Computed values

At the DFT-PBEsol level, cubic Au2NiSn in F-43m, no. 216 shows a unit cell volume of 265.7 Å³ and a number of atoms in the cell of 16.